Computed values

With PET-MAD-S 1.6 (machine-learned potential), we obtain for HfTa3WC5 (No. 44) a unit cell volume of 223.2 Å³ and a number of formula units Z of 2. With PBE, we obtain for Ta5C2N3 (No. 166) a unit cell volume (hexagonal axes, Z = 3) of 329.7 Å³. With MACE-MPA-0 (machine-learned potential), we obtain for InAlPAs (No. 31) a volume of the unit cell of 198.4 Å³, a number of formula units Z of 2 and a volume per atom of 24.80 Å³. With HSE06, we obtain for SrMg6Ga2 (No. 123) a cell volume of 214.5 Å³ and a number of formula units Z of 1. Calculations on rock-salt rubidium bromide with r2SCAN yield a cell volume (Z = 4) of 332.1 Å³ and a volume per atom of 41.51 Å³. With OFR2, we obtain for BaPdZn3 (No. 221) a unit-cell volume (Z = 1) of 114.2 Å³. With r2SCAN, we obtain for rock-salt strontium selenide a cell volume (Z = 4) of 248.0 Å³. Calculations on In4AlGaP2Sb4 (No. 1) with r2SCAN0+SOC yield a unit cell volume (12 atoms) of 349.1 Å³.